{"formula": "ordered Cd0.5Mg0.5S0.5Se0.5", "sg": "No. 160", "case": "+0.75% biaxial strain in the (0001) plane", "xc": "r²SCAN", "min. optical phonon freq. at Γ (imag. as negative) [1/cm]": 31.59, "relative permittivity ε_r (electronic contribution, averaged over directions)": 4.920, "static refractive index n(0) averaged over directions": 2.218}